Computed values

orthorhombic ordered Cd0.25Zn0.75S0.25Te0.75 (space group Pmm2), Sb_Te defect (next to 2 Cd and 2 Zn), 1 in 12 / LC-ωPBE / theoretical E_LUMO − E_HOMO 4.711 eV / largest local spin magnetic moment μ_spin 0.310 μB